1. PdNi3Ge4 (P21/m): MACE-MPA-0 (machine-learned potential) unit-cell volume 230.8 Å³, number of formula units Z 2
2. SiTe2 (silicon ditelluride) (Fd-3m): HSE06 unit cell volume 1290 Å³, number of atoms in the cell 48, volume per atom 26.86 Å³
3. Ca3ZnTaNbO9 (P3m1): MACE-MPA-0 (machine-learned potential) conventional cell volume 198.2 Å³, number of formula units Z 1
4. Pr-Zn-Bi compound Pr3ZnBi5 (P63/mcm): r2SCAN cell volume V (18 atoms) 536.9 Å³, volume per atom 29.83 Å³